First-principles data

With r²SCAN, we obtain for Zr2Rh3Ge [P63/mmc, no. 194] a V_zz at the Zr nucleus of 1.48 ×10²¹ V/m², a η_Q(Zr) of 0.00, an abs(C_Q) for Zr of 6.31 MHz, a maximum zirconium nuclear quadrupole resonance (NQR) frequency of 1.89 MHz, a V_zz at the Rh nucleus of -5.14 ×10²¹ V/m² and a η_Q(Rh) of 0.32.
With r2SCAN+U shifted to the HSE06 gap, we obtain for Tm5V2O12 [C2/m, no. 12] a n_b(589 nm) of 0.20, a refractive index along the c axis at 589 nm of 2.17 and a RI (589 nm, ⊥ bc plane) of 2.40.
With r2SCAN+rVV10, we obtain for Mg2GeS4 [Pnma, no. 62] a net magnetization of 0.00 μB per atom.
Calculations on U2RhC2 [I4/mmm, no. 139] with DFT-LDA yield a mean density of states in a window of roughly ±0.2 eV centred on E_F of 1.758 states/eV per atom, a spin polarization near E_F of 39.79 % and a maximum spin magnetic moment on a single atom of 0.472 μB.